DFT results

## non-crystalline B45N45C10 (mass density 1.925 g cm⁻³)
r2SCAN+rVV10 results
remark: a learned potential made the glass; this method failed its lab check; its conductivities tend to be low
Allen-Feldman thermal conductivity at 600 K: 2.01 W/mK

## non-crystalline Zr0.61Hf0.39O2
r2SCAN+rVV10 results
remark: a learned potential made the glass; this method failed its lab check; its conductivities tend to be low
Allen-Feldman thermal conductivity at 100 K: 0.444 W/mK
Allen-Feldman thermal conductivity at 150 K: 0.631 W/mK
Allen-Feldman thermal conductivity at 200 K: 0.768 W/mK
Allen-Feldman thermal conductivity at 250 K: 0.865 W/mK
Allen-Feldman thermal conductivity at 400 K: 1.02 W/mK
Allen-Feldman thermal conductivity at 500 K: 1.06 W/mK